* As5Nb6P [P-62m]: MACE-MPA-0 (machine-learned potential) lowest optical phonon at the zone centre (negative if imaginary) 113.7 cm⁻¹
* NiSn8Sr2 [P4/mmm]: r²SCAN reflectance (450 nm) 72 %, reflectance (550 nm) 76 %, reflectance (633 nm) 76 %, reflectance (650 nm) 76 %